DFT results

Calculations on monoclinic C16H14CdN2O6 (space group C2/c, No. 15) with r2SCAN+rVV10 yield a volume of the unit cell (156 atoms) of 1473 Å³ and a volume per atom of 9.440 Å³. Calculations on monoclinic Zr2Pt2Se5Te3 (space group Pm, No. 6) with rev-vdW-DF2 yield a cell volume V (12 atoms) of 295.4 Å³. With SevenNet-0 (machine-learned potential), we obtain for tetragonal SrPbO3 (space group I4/mcm, No. 140) a conventional cell volume (Z = 4) of 307.9 Å³. With r2SCAN+rVV10, we obtain for monoclinic HfSbSiSe6 (space group P21/c, No. 14) a cell volume V of 1886 Å³ and a number of atoms in the cell of 72. Calculations on Ba2ZrTeO6 (space group R3m) with r²SCAN yield a unit cell volume (hexagonal axes, 30 atoms) of 468.3 Å³ and a volume per atom of 15.61 Å³. Calculations on TaCu6Ga6 (space group Immm) with GGA-PBEsol yield a unit cell volume of 349.2 Å³ and a number of atoms in the cell of 26. Calculations on tetragonal InSnSeBr (space group P4/nmm, No. 129) with optB86b-vdW yield a cell volume V (Z = 2) of 247.6 Å³ and a volume per atom of 30.95 Å³. Calculations on cubic Sn (space group Ia-3, No. 206) with GGA-PBEsol yield a cell volume V of 501.9 Å³ and a number of atoms in the cell of 16.